[r2SCAN+D3(BJ)-ATM] Ba3B2Ti3O12 in P-62m: conventional cell volume (20 atoms) = 254.1 Å³, volume per atom = 12.70 Å³
[r2SCAN+U] Sr2HfTiO6 in P21/c: volume of the conventional unit cell = 256.0 Å³, number of atoms in the cell = 20